Simulation summary

Experimentally, CoCl2 (R-3m) has a standard entropy of 106 J/(mol K) (298 K). When CdCl2-type CoCl2 (space group R-3m) is calculated with r²SCAN+U+rVV10, the S_vib(50 K) is 8.7 J/(mol K), the S_vib(100 K) is 29.1 J/(mol K), the S_vib(200 K) is 67.2 J/(mol K), the S_vib(298 K) is 93.9 J/(mol K), the S_vib(600 K) is 144.3 J/(mol K) and the S_vib(1000 K) is 182.1 J/(mol K).